BiCuSb2 (P-3, #147) was studied in r2SCAN+rVV10, where its unit-cell volume equals 2050 Å³ and its number of formula units Z equals 19.
Within DFT (PBEsol), α-GeTe (R3m) is found to have a conventional cell volume (hexagonal axes) of 156.3 Å³, a number of atoms in the cell of 6 and a volume per atom of 26.05 Å³.
B6Ta (P-3m1, #164) was studied in DFT (r2SCAN), where its volume of the unit cell equals 280.0 Å³ and its number of formula units Z equals 5.
Within DFT (r2SCAN), Sc5SiSn3 (P63/mcm, #193) is found to have a conventional cell volume (Z = 2) of 394.0 Å³.
Within DFT (r2SCAN), ScRuSn (I4/mmm) is found to have a unit cell volume of 244.3 Å³ and a number of atoms in the cell of 12.
Within PET-OMat-S+D3(BJ) (machine-learned potential), AsB5N2P2 (Imm2, #44) is found to have a unit cell volume (20 atoms) of 187.8 Å³ and a volume per atom of 9.390 Å³.
BeOsSi (I4mm, #107) was studied in DFT (r2SCAN), where its unit cell volume (6 atoms) equals 67.93 Å³.
Within DFT (PBEsol), melilite-type Ba2Ge2MgO7 is found to have a conventional cell volume (24 atoms) of 391.7 Å³.
Within DFT (r2SCAN), Cl2O7Sm2Ta2 (C2/m, #12) is found to have a cell volume of 376.2 Å³ and a number of formula units Z of 2.
FePt3 (I4/mmm, #139) was studied in DFT (LDA), where its unit cell volume equals 111.9 Å³ and its number of atoms in the cell equals 8.
Within DFT (LDA), calcium telluride (CaTe) (P63/mmc, #194) is found to have a volume of the conventional unit cell of 149.4 Å³ and a number of atoms in the cell of 4.
Within MACE-MPA-0 (machine-learned potential), cubic barium fluoride (Fm-3m, #225) is found to have a conventional cell volume of 250.3 Å³ and a number of formula units Z of 4.
Within DFT (r2SCAN), BiGaS4 (Cmmm, #65) is found to have a unit cell volume of 276.7 Å³ and a number of atoms in the cell of 12.
Ga7AlTe2Se6 (P3m1) was studied in PET-MAD-S 1.6+D3(BJ) (machine-learned potential), where its conventional cell volume equals 412.6 Å³ and its number of formula units Z equals 1.
Within r2SCAN+rVV10, AuCdRbS2 (Pcca, #54) is found to have a unit cell volume (20 atoms) of 532.4 Å³.
Mo3O8 (Cmmm, #65) was studied in r2SCAN+rVV10, where its cell volume V equals 291.1 Å³ and its number of atoms in the cell equals 22.
Within MACE-MPA-0 (machine-learned potential), Co4Ge3Si (Cm, #8) is found to have a volume of the conventional unit cell of 206.9 Å³ and a number of atoms in the cell of 16.
NiTa2Se7 (C2/m) was studied in DFT (r2SCAN), where its conventional cell volume (40 atoms) equals 910.0 Å³ and its volume per atom equals 22.75 Å³.
Within DFT (PBEsol), Cu2Fe2O5S2Sr3 (I4/mmm, #139) is found to have a unit cell volume of 385.4 Å³ and a number of formula units Z of 2.
La5Pb3 (P63/mcm, #193) was studied in PET-MAD-S 1.6 (machine-learned potential), where its unit-cell volume equals 563.6 Å³, its number of formula units Z equals 2 and its volume per atom equals 35.22 Å³.
Within hybrid DFT (HSE06), Au2Ta (P6/mmm, #191) is found to have a unit cell volume of 51.08 Å³ and a number of formula units Z of 1.
MnAlSn (I4mm) was studied in DFT (LDA), where its cell volume (Z = 2) equals 87.30 Å³.
LaNiSn2 (Cmcm, #63) was studied in DFT (r2SCAN), where its cell volume V (16 atoms) equals 376.8 Å³.
Within PET-OMAD-S (machine-learned potential), Al4P3N (P-43m) is found to have a unit-cell volume of 139.1 Å³ and a number of formula units Z of 1.
Within PET-MAD-S 1.6 (machine-learned potential), GaN8Sc5Y2 (P4/mmm, #123) is found to have a unit cell volume of 192.7 Å³, a number of atoms in the cell of 16 and a volume per atom of 12.04 Å³.
Within r2SCAN+D3(BJ), BBe2F2LiO3 (R32, #155) is found to have a volume of the conventional unit cell (hexagonal axes) of 238.0 Å³ and a number of formula units Z of 3.
Ca2CuFeO3S (P4/nmm, #129) was studied in SevenNet-l3i5 (machine-learned potential), where its volume of the unit cell (Z = 2) equals 223.9 Å³.
Within Stillinger-Weber (force field), Cd3ZnSeSTe2 (Cm) is found to have a unit cell volume of 456.5 Å³ and a number of formula units Z of 2.
silver(II) disulfate (AgS2O7) (P-1, #2) was studied in DFT (r2SCAN), where its volume of the unit cell equals 304.8 Å³ and its number of atoms in the cell equals 20.
Within DFT (LDA), CoNi2 (P-3m1, #164) is found to have a unit cell volume (Z = 1) of 30.31 Å³ and a volume per atom of 10.10 Å³.
Within DFT (r2SCAN), Cu3O4 (Pnnm) is found to have a volume of the unit cell (Z = 2) of 157.1 Å³.
VO2 (I41/amd) was studied in PET-OMat-S (machine-learned potential), where its unit cell volume equals 136.9 Å³ and its number of formula units Z equals 4.